{"formula": "YSc₃O₆", "sg": "Ia3̄", "case": "O 1s core electrons", "xc": "DFT-HSE06", "binding energy from the valence band top [eV]": 526.23}
{"formula": "CuSc₅Se₈", "sg": "F4̄3m", "case": "Cu 2p3/2 core electrons", "xc": "DFT-HSE06", "binding energy from the valence band top [eV]": 928.94}
{"formula": "wolframite nickel(II) tungstate", "case": "W 4f7/2 core electrons", "xc": "r²SCAN+U", "binding energy from the valence band top [eV]": 33.71}
{"formula": "SrAgP", "sg": "P6₃/mmc", "case": "Ag 3d5/2 core electrons", "xc": "DFT-HSE06", "binding energy from the valence band top [eV]": 367.15}
{"formula": "ThNiSn", "sg": "F4̄3m", "case": "Sn 3d5/2 core electrons", "xc": "DFT-HSE06", "binding energy from the valence band top [eV]": 481.36}
{"formula": "Gd₅Ru₂O₁₂", "sg": "C2/m", "case": "O 1s core electrons, reference: IrO2, in space group 136", "xc": "DFT-r2SCAN", "binding energy from the valence band top [eV]": 528.40, "binding energy shift [eV]": -1.60, "initial state part of the shift [eV]": -2.53, "screening part of the shift [eV]": 0.92}
{"formula": "Ba₄In₂Te₂S₅", "sg": "P4/mbm", "case": "S 2p core electrons, reference: 2H-TaS2, in space group 194", "xc": "DFT-r2SCAN", "binding energy from the valence band top [eV]": 160.08, "binding energy shift [eV]": -0.73, "initial state part of the shift [eV]": -1.38, "screening part of the shift [eV]": 0.65}
{"formula": "orthorhombic calcium titanium oxide", "case": "O 1s core electrons", "xc": "DFT-HSE06", "binding energy from the valence band top [eV]": 526.04}